| Formula | Symmetry | System | Method | Remark | Result |
|---|---|---|---|---|---|
| Cs2Mg3MoF12 | C2/m | - | r2SCAN+U | - | energy above hull 36 meV/atom; density 3.86 g/cm³ |
| C6H6Cl2HgN2O | P-1 | - | r2SCAN+rVV10 | - | field gradient Vzz (O) 20.0 ×10²¹ V/m²; field gradient's asymmetry (O) 0.69; quadrupole coupling size (O) 12.4 MHz; highest NQR line (O) 3.45 MHz |
| BaAgSb | P63/mmc | - | r2SCAN+rVV10 | - | formation energy -0.93 eV per atom |
| SrEr2O4(001) surface | Pnma | outermost layer O, subsurface O and Sr | DFT-r2SCAN | 4f levels left out | filled surface states above valence top 0.27 eV; empty surface states below conduction bottom 0.55 eV; tensile surface stress averaged over directions -0.3 N/m |
| CaMg3Cu2 | P6/mmm | - | DFT-r2SCAN | - | width of hyperbolic range 0.00 eV; mean interband ε2 from 800 to 2500 nm 38 |
| monoclinic As2Te3 | - | - | HSE06+SOC | - | undoped conductivity over relaxation time (300 K) 3.9e-05 ×10¹⁸ per Ω m s; undoped conductivity over relaxation time (600 K) 0.030 ×10¹⁸ per Ω m s; undoped conductivity over relaxation time (900 K) 0.37 ×10¹⁸ per Ω m s |
| CaGe2Br6 | C2/m | - | r2SCAN+SOC | - | valence spin splitting 0.00 meV; valence spin splitting coefficient α 0.00 eV Å; conduction spin splitting 0.00 meV; conduction spin splitting coefficient α 0.00 eV Å |
| CdSiP2 | P-4m2 | - | DFT-r2SCAN | - | median energy of the optical transitions 4.573 eV |
| V2MoPt | P4/mmm | - | DFT-r2SCAN | - | quadrupole coupling size (Mo) 2.43 MHz; highest NQR line (Mo) 0.730 MHz |
| Sr5Bi3 | P63/mcm | Eu_Sr center (14-fold site), 1 in every 20 substituted | DFT-r2SCAN | - | spin polarisation near the Fermi level 42.84 %; largest spin moment on one atom 7.018 μB |
| AlB2 | P6/mmm | +3.6% shear strain between [11-20] and [1-100] | TPSS | - | density of states within about 0.2 eV of the Fermi level 0.123 states/eV per atom |
| RbPbBr3 | Cmcm | - | DFT-HSE06 | - | computed band gap 3.55 eV |
| LaIrSbO6 | P-31c | - | DFT-PBEsol | - | density of states within about 0.4 eV of the Fermi level 0.487 states/eV per atom; spin polarisation near the Fermi level -39.57 %; largest spin moment on one atom 0.621 μB |
| Ni2RuPt3 | Cmmm | - | DFT-r2SCAN | - | site moments (Ru) 0.77 μB |
| TiRuRhZn | - | (110) film, about 8 Å thick, with Ni for the outermost Rh | DFT-PBEsol | - | mean distance to the nearest neighbour 2.470 Å; height between the outermost atoms 6.710 Å; distance from a replaced site to the nearest atom of the rest of the film 2.438 Å |
| LiNpS2 | I41/amd | - | DFT-r2SCAN | - | electron density of states mass 0.81 m_e; effective density of conduction states at 300 K 1.8e+19 per cm³; distance to the next conduction band of its spin 0.00 eV; distance to the conduction bottom of the other spin 0.52 eV; hole mass 1.6 m_e; hole density of states mass 1.1 m_e |